r2SCAN meta-GGA gives WNi12Ge3 (P4/mmm, tetragonal) a maximum ρλ over the transport axes of 60.8 ×10⁻¹⁶ Ω m².
HSE06 hybrid DFT gives RbNiBr3 (P63/mmc, hexagonal) a calculated band-gap energy of 3.62 eV.
DFT-LDA gives a neutral H interstitial in Ti2Ir9Ni (P4/mmm) (48-atom cell, from the pure elements) (remark: doubtful: it includes the strain energy of another functional's geometry) an E_f of -0.37 eV.
r²SCAN+rVV10 predicts that CaLa2YAs4 (P2/m, monoclinic) has a number of electrons in occupied 4p states per As atom of 4.1 and an As 4p-band center vs. EF (occupied states) of -1.20 eV.
r2SCAN meta-GGA gives YbCoGa5 (P4/mmm) a number of electrons in occupied 5d states per Yb atom of 2.6, an Yb 5d-band center vs. EF (occupied states) of -3.62 eV, a number of electrons in occupied 4f states per Yb atom of 13.6, an Yb 4f-band center vs. EF (occupied states) of -0.54 eV, a number of electrons in occupied 3d states per Co atom of 8.0 and a Co 3d-band center vs. EF (occupied states) of -1.69 eV.
r2SCAN meta-GGA predicts that BaAlH5 (Pna21, orthorhombic) has a r2SCAN band gap before spin-orbit correction of 3.18 eV.
r2SCAN meta-GGA predicts that CrRh3 (Pm-3m, cubic) (at 300 K) (remark: metallic, and in good metals electrons carry most of the heat; the lattice part leaves out scattering by electrons, so may be too high) has a lattice thermal conductivity of 18 W/mK, an isotopically pure lattice thermal conductivity of 18 W/mK, a lattice thermal conductivity at a grain size of 100 nm of 13 W/mK, a lattice contribution to the thermal diffusivity of 6.3 mm²/s, a heat capacity at constant volume (Cv) of 2.87 MJ/(m³ K) and a specific-heat-weighted anharmonic phonon linewidth in percent of frequency of 0.43.
r²SCAN+rVV10 gives Im-3m Nb(110) on Pnnm FeSe2(101) a minimum distance across the interface d_min of 2.48 Å and a potential step due to the interface dipole of 0.04 eV.
r2SCAN meta-GGA predicts that a (021)-oriented Na2LiNbO4 surface (P2/c, monoclinic) has a γ_surf of 0.67 J m-2.
r2SCAN meta-GGA gives Mo12CoSi3 (Pmmm) a mean atomic volume of 14.6 Å³ per atom.
DFT (PBEsol) predicts that NbAuAl (I4mm) (remark: without LO-TO splitting) has a highest-frequency Γ mode without LO–TO splitting of 322 cm^-1.
r²SCAN+rVV10 and r²SCAN gives AgZn2AlTe4 (I-42m) an electron polaron coupling constant α of 0.240, a polaron binding energy for electrons of 6.4 meV, a polaronic electron mass of 0.14 mₑ, a Fröhlich coupling constant α for holes of 0.439, a polaron binding energy Ep (holes) of 12 meV and an effective LO phonon energy ħω_LO of 26 meV.